First-principles data

At the PET-OMat-S (machine-learned potential) level, AlB2N3 (space group I-4m2) shows a volume of the unit cell (12 atoms) of 88.59 Å³ and a volume per atom of 7.382 Å³.
At the PET-OMat-S+D3(BJ) (machine-learned potential) level, rutile GeO2 (space group P42/mnm) shows a volume of the unit cell of 57.56 Å³ and a number of formula units Z of 2.
At the GGA-PBE level, ScBN2 (space group Cm) shows a volume of the unit cell (Z = 4) of 185.8 Å³ and a volume per atom of 11.61 Å³.
At the revPBE+D3 level, Cu2MnIn (space group Fm-3m) shows a volume of the unit cell of 224.8 Å³, a number of atoms in the cell of 16 and a volume per atom of 14.05 Å³.
At the TM level, HfPt2Si2 (space group I4/mmm) shows a volume of the unit cell (Z = 2) of 155.6 Å³ and a volume per atom of 15.56 Å³.
According to PET-MAD-S 1.6 (machine-learned potential), ordered Cs0.2K0.2Na0.6H (space group Cm) has a volume of the unit cell (20 atoms) of 397.1 Å³.
At the SCAN level, Mg4CdZnS6 (space group P2/m) shows a volume of the unit cell (Z = 1) of 212.6 Å³.
At the r2SCAN meta-GGA level, Sr2GeTcO6 (space group Fm-3m) shows a volume of the unit cell of 470.8 Å³, a number of formula units Z of 4 and a volume per atom of 11.77 Å³.
According to r2SCAN meta-GGA, yttrium fluoroselenide (space group P63/mmc) has a volume of the unit cell of 109.7 Å³, a number of atoms in the cell of 6 and a volume per atom of 18.29 Å³.
At the r2SCAN meta-GGA level, Sc2TiZn (space group P4/mmm) shows a volume of the unit cell (Z = 1) of 78.58 Å³ and a volume per atom of 19.65 Å³.
At the r²SCAN+rVV10 level, LiZrSe2 (space group P-3m1) shows a volume of the unit cell (Z = 1) of 79.64 Å³.
According to r²SCAN+U, Co3O3(PO4) (space group R3m) has a volume of the unit cell (hexagonal axes) of 367.3 Å³ and a number of atoms in the cell of 33.
According to r2SCAN meta-GGA, Y6MnSn2S14 (space group P3) has a volume of the unit cell (23 atoms) of 507.6 Å³ and a volume per atom of 22.07 Å³.
According to r2SCAN meta-GGA, NiAs-type aluminum arsenide (space group P63/mmc) has a volume of the unit cell of 72.32 Å³ and a number of formula units Z of 2.
According to HSE12, WIr3 (space group Pm-3m) has a volume of the unit cell (Z = 1) of 57.06 Å³.
According to r2SCAN meta-GGA, ZnBeWMoN4 (space group R3m) has a volume of the unit cell (hexagonal axes, 24 atoms) of 225.1 Å³.
According to HSE06 hybrid DFT, ordered PdIn0.25Ga0.75Sn (space group P-43m) has a volume of the unit cell of 246.5 Å³ and a number of atoms in the cell of 12.
According to HSE06+D3, C15 ZrZn2 (space group Fd-3m) has a volume of the unit cell (24 atoms) of 383.0 Å³.
According to r²SCAN+rVV10, LiCa2LaSe4 (space group P2/m) has a volume of the unit cell of 208.0 Å³, a number of formula units Z of 1 and a volume per atom of 26.00 Å³.
At the GGA-PBEsol level, HfZr3Se8 (space group P-43m) shows a volume of the unit cell of 277.6 Å³ and a number of formula units Z of 1.
At the GGA-PBE level, AlB2-type terbium diboride shows a volume of the unit cell (Z = 1) of 36.90 Å³.
According to r2SCAN meta-GGA, CaAu4Zn2 (space group I4/mmm) has a volume of the unit cell of 255.5 Å³, a number of formula units Z of 2 and a volume per atom of 18.25 Å³.
At the HSE06 hybrid DFT level, ordered Ta0.5Nb0.5Ru3 (space group P4/mmm) shows a volume of the unit cell of 114.2 Å³ and a number of atoms in the cell of 8.
At the GGA-PBEsol level, HfVZnGa (space group F222) shows a volume of the unit cell (Z = 4) of 245.7 Å³.
According to GFN1-xTB (tight binding), Sn4CGe3 (space group P3m1) has a volume of the unit cell of 192.3 Å³, a number of formula units Z of 1 and a volume per atom of 24.04 Å³.
According to r2SCAN meta-GGA, Sr3O2(SO4) (space group Cmc21) has a volume of the unit cell of 680.4 Å³ and a number of atoms in the cell of 40.
According to r²SCAN+D3(BJ), NbMo3S8 (space group Imm2) has a volume of the unit cell of 436.4 Å³, a number of atoms in the cell of 24 and a volume per atom of 18.18 Å³.
According to PET-OMat-S+D3(BJ) (machine-learned potential), InGaAl2P2Sb2 (space group Cm) has a volume of the unit cell of 408.8 Å³ and a number of formula units Z of 2.
At the r2SCAN meta-GGA level, ZnBeSi2N4 (space group Pc) shows a volume of the unit cell of 298.2 Å³ and a number of formula units Z of 4.
At the r2SCAN meta-GGA level, tungstic oxide (space group P-421m) shows a volume of the unit cell (Z = 4) of 224.3 Å³.
According to r2SCAN meta-GGA, V3W (space group Cmmm) has a volume of the unit cell (8 atoms) of 111.6 Å³ and a volume per atom of 13.95 Å³.
At the GGA-PBEsol level, lithium hexafluoroplatinate(IV) (space group Fm-3m) shows a volume of the unit cell of 459.5 Å³, a number of atoms in the cell of 36 and a volume per atom of 12.76 Å³.